We ran r²SCAN+rVV10 on Ba2Pd3Sb4Sc (P-4m2) and found that its quadrupole coupling size (Sc) is 4.86 MHz and its highest NQR line (Sc) is 1.04 MHz.
We ran r²SCAN on InPdTi (P63/mmc) and found that its quadrupole coupling size (Pd) is 100 MHz, its highest NQR line (Pd) is 30.0 MHz, its field gradient Vzz (In) is 13.4 ×10²¹ V/m², its field gradient's asymmetry (In) is 0.01, its quadrupole coupling size (In) is 251 MHz and its highest NQR line (In) is 41.8 MHz.
We ran r²SCAN+U on K2NaNpF6 (P21/c) and found that its quadrupole coupling size (Na) is 0.396 MHz and its highest NQR line (Na) is 0.216 MHz.
We ran r²SCAN+rVV10 on CaScBi (P4/nmm) and found that its quadrupole coupling size (Sc) is 9.30 MHz, its highest NQR line (Sc) is 1.96 MHz, its field gradient Vzz (Bi) is 10.2 ×10²¹ V/m², its field gradient's asymmetry (Bi) is 0.00, its quadrupole coupling size (Bi) is 104 MHz and its highest NQR line (Bi) is 17.4 MHz.